1. Al5InP2As4 (P3m1): PBEsol cell volume V (Z = 1) 274.5 Å³